DFT results

NH4ICl2 (space group P-421m, No. 113) was studied in r²SCAN+D4, where its field gradient Vzz at I equals 180.19 10²¹ V/m², its asymmetry η of the gradient at I equals 0.02 and its frequency of ¹²⁷I's highest NQR line equals 899.2 MHz.